{"compound": "YScAu2Ge2", "space_group": "P3m1", "method": "HSE12s+SOC", "volume of the conventional unit cell [Å³]": 117.7, "number of atoms in the cell": 6, "volume per atom [Å³]": 19.61}
{"compound": "CrGe2", "space_group": "Pnma", "method": "PET-OMat-S (machine-learned potential)", "volume of the unit cell (12 atoms) [Å³]": 174.1, "volume per atom [Å³]": 14.51}
{"compound": "Cu2Li5Ge2", "space_group": "P-3m1", "method": "r²SCAN", "unit cell volume [Å³]": 124.1, "number of atoms in the cell": 9}
{"compound": "LuYSrF8", "space_group": "C2", "method": "PET-MAD-S 1.6 (machine-learned potential)", "conventional cell volume [Å³]": 284.4, "number of formula units Z": 2}
{"compound": "Nb4MoGaAl2", "space_group": "Fmmm", "method": "r²SCAN", "volume of the unit cell [Å³]": 1067, "number of atoms in the cell": 64, "volume per atom [Å³]": 16.67}
{"compound": "WNbS2Se2", "space_group": "Cm", "method": "PBE+D3(BJ)", "unit-cell volume [Å³]": 228.0, "number of atoms in the cell": 12}
{"compound": "Mo2SSe3", "space_group": "P-3m1", "method": "GFN1-xTB (tight binding)", "remark": "doubtful: it relaxed to a cell whose proportions differ from the given one's by over 8%", "volume of the unit cell [Å³]": 236.2, "number of formula units Z": 2}
{"compound": "rock-salt strontium monosulfide", "space_group": "Fm-3m", "method": "GGA-PBE", "unit-cell volume (Z = 4) [Å³]": 222.1, "volume per atom [Å³]": 27.77}
{"compound": "MnCuSe4", "space_group": "P2_1/c", "method": "r²SCAN", "volume of the unit cell [Å³]": 244.6, "number of formula units Z": 2}
{"compound": "BSF", "space_group": "R3m", "method": "r2SCAN+rVV10", "volume of the conventional unit cell (hexagonal axes, 9 atoms) [Å³]": 121.1}
{"compound": "AlTa2", "space_group": "I4/mmm", "method": "HSEsol+SOC", "unit-cell volume (6 atoms) [Å³]": 101.9, "volume per atom [Å³]": 16.99}
{"compound": "Ni6WSb", "space_group": "P-3m1", "method": "r²SCAN", "cell volume V (16 atoms) [Å³]": 193.4}
{"compound": "stannous sulfide", "space_group": "Pnma", "method": "MACE-MPA-0 (machine-learned potential)", "volume of the conventional unit cell (8 atoms) [Å³]": 209.1, "volume per atom [Å³]": 26.13}
{"compound": "Ga6BAs7", "space_group": "R3m", "method": "r²SCAN", "unit cell volume (hexagonal axes, 42 atoms) [Å³]": 903.2}
{"compound": "Y2Be2FeSi2O10", "space_group": "P21/c", "method": "r²SCAN", "unit cell volume (Z = 2) [Å³]": 353.3, "volume per atom [Å³]": 10.39}
{"compound": "Hg2Zn2S3Te", "space_group": "Pmmm", "method": "SevenNet-l3i5 (machine-learned potential)", "cell volume V [Å³]": 173.1, "number of formula units Z": 1}
{"compound": "Mn8BeCa7Te8O48", "space_group": "P3", "method": "HSE", "unit-cell volume [Å³]": 890.6, "number of atoms in the cell": 72, "volume per atom [Å³]": 12.37}
{"compound": "Ga2Tl2S3Te", "space_group": "Pm", "method": "DFT-LDA", "remark": "doubtful: it relaxed to a cell whose proportions differ from the given one's by over 8%", "cell volume V [Å³]": 188.5, "number of atoms in the cell": 8, "volume per atom [Å³]": 23.56}
{"compound": "Al2LaB2", "space_group": "P-3m1", "method": "r2SCAN+D3(BJ)", "volume of the conventional unit cell [Å³]": 81.63, "number of formula units Z": 1}
{"compound": "LaSbN2Br2", "space_group": "Pmm2", "method": "PBE+D3(BJ)", "unit cell volume (Z = 1) [Å³]": 143.0, "volume per atom [Å³]": 23.84}
{"compound": "TiSiGe", "space_group": "F222", "method": "MACE-MPA-0 (machine-learned potential)", "volume of the unit cell (24 atoms) [Å³]": 361.3, "volume per atom [Å³]": 15.05}
{"compound": "AgCuSb", "space_group": "F-43m", "method": "GGA-PBEsol", "cell volume V (Z = 4) [Å³]": 227.3}
{"compound": "PtBa2Ge3", "space_group": "P6/mmm", "method": "r²SCAN", "unit cell volume [Å³]": 325.9, "number of formula units Z": 2, "volume per atom [Å³]": 27.16}
{"compound": "AlCd5Ag4", "space_group": "P4/mmm", "method": "GGA-PBEsol", "cell volume V [Å³]": 183.7, "number of formula units Z": 1, "volume per atom [Å³]": 18.37}